Calculated properties

monoclinic SrIBr2 [C2/m, monoclinic] by r2SCAN+rVV10 -> cell volume (16 atoms) 662.6 Å³
tetragonal HfVAl2 [I4/mmm, tetragonal] by HISS -> conventional cell volume 131.1 Å³, number of formula units Z 2, volume per atom 16.38 Å³
tetragonal Ag5Cu3 [P4/mmm, tetragonal] by EAM (force field) -> unit cell volume 120.5 Å³, number of formula units Z 1
monoclinic Pb2GeTe4 [P21/m, monoclinic] by r²SCAN -> volume of the conventional unit cell 484.5 Å³, number of formula units Z 2, volume per atom 34.61 Å³
NaLa2NpO6 [P21/c] by r2SCAN+U -> unit-cell volume (Z = 2) 314.2 Å³
trigonal SrCa2Se3 [P-3m1, trigonal] by r²SCAN -> unit-cell volume (6 atoms) 166.5 Å³
hexagonal HfNbCS [P-6m2, hexagonal] by r²SCAN -> conventional cell volume 114.2 Å³, number of formula units Z 2
Cu2AuF6 [P-1] by r²SCAN -> cell volume (Z = 2) 242.8 Å³, volume per atom 13.49 Å³
monoclinic VNb2TaO8 [P2/m, monoclinic] by MACE-MPA-0 (machine-learned potential) -> unit cell volume (Z = 1) 145.8 Å³, volume per atom 12.15 Å³
rhombohedral Zr2Ni3Cu3 [R32, rhombohedral] by EAM (force field) -> unit cell volume (hexagonal axes, Z = 3) 322.9 Å³, volume per atom 13.45 Å³
orthorhombic SrCa2O3 [Immm, orthorhombic] by r²SCAN -> unit cell volume (Z = 2) 179.2 Å³
orthorhombic SnWO5 [Amm2, orthorhombic] by PBEsol -> volume of the unit cell (14 atoms) 195.7 Å³, volume per atom 13.98 Å³
tetragonal CrPt2Zn [P4/mmm, tetragonal] by HSE06 -> unit cell volume (Z = 1) 57.99 Å³, volume per atom 14.50 Å³
cubic CaBr2 [Fm-3m, cubic] by PET-OMAD-S (machine-learned potential) -> unit-cell volume (12 atoms) 349.2 Å³
tetragonal EuGaAl3 [I4mm, tetragonal] by r²SCAN -> volume of the conventional unit cell (Z = 2) 204.1 Å³
orthorhombic Hf2Nb3AlGeSi2 [Pnma, orthorhombic] by r²SCAN -> volume of the unit cell (36 atoms) 611.6 Å³, volume per atom 16.99 Å³
tetragonal Ta4S [P4/nmm, tetragonal] by r²SCAN -> volume of the unit cell 177.8 Å³, number of atoms in the cell 10, volume per atom 17.78 Å³
triclinic Hf3ZrNb2V2N8 [P1, triclinic] by PBEsol -> volume of the unit cell 170.9 Å³, number of formula units Z 1
trigonal (NH4)2ReF6 [P-3m1, trigonal] by r2SCAN+rVV10 -> conventional cell volume 141.4 Å³, number of formula units Z 1, volume per atom 8.320 Å³
monoclinic Sr2Au7In2 [C2/m, monoclinic] by r²SCAN -> volume of the conventional unit cell 503.6 Å³, number of formula units Z 2, volume per atom 22.89 Å³
monoclinic YHO [P21/c, monoclinic] by PBE0 -> conventional cell volume 166.2 Å³, number of atoms in the cell 12, volume per atom 13.85 Å³
orthorhombic Mn2FeNi3 [Pmmm, orthorhombic] by PBEsol -> cell volume (Z = 1) 63.39 Å³
NaCa3GdPd11O16 [Cm] by r²SCAN -> cell volume 776.3 Å³, number of atoms in the cell 64
Ca6Al2C [C2/m] by MACE-MPA-0 (machine-learned potential) -> unit cell volume 524.6 Å³, number of atoms in the cell 18, volume per atom 29.14 Å³
monoclinic Ba3ScInN4 [P21/c, monoclinic] by r²SCAN -> unit cell volume (Z = 4) 722.2 Å³
rhombohedral CaNi [R-3m, rhombohedral] by r2SCAN+rVV10 -> unit cell volume (hexagonal axes) 292.0 Å³, number of formula units Z 6
tetragonal BeCd2S3 [I-4m2, tetragonal] by LDA -> unit cell volume (Z = 2) 240.7 Å³
rhombohedral BaSrZr2O6 [R3m, rhombohedral] by PBE+U -> cell volume V (hexagonal axes) 445.6 Å³, number of formula units Z 3
orthorhombic BiCl3 [Cmc21, orthorhombic] by HSE06+D3 -> unit cell volume (Z = 4) 404.2 Å³
hexagonal Nb2MnCo3 [P63/mmc, hexagonal] by r²SCAN -> cell volume V 158.4 Å³, number of atoms in the cell 12
KC2N5H4O6 [P1] by r2SCAN+rVV10 -> cell volume 198.0 Å³, number of formula units Z 1, volume per atom 11.00 Å³
orthorhombic MnZn3 [Pnma, orthorhombic] by r²SCAN -> cell volume 225.9 Å³, number of atoms in the cell 16